First-principles data

* Gd₃BiO₄Br₄ (space group Amm2, no. 38), 155Gd Mössbauer effect: r2SCAN+rVV10 average isomer shift relative to the SmPd₃ source 0.53 mm/s